First-principles data

r2SCAN run on HfNa2SSe2 (space group C2/m) finished: average electron effective mass = 0.69 m_0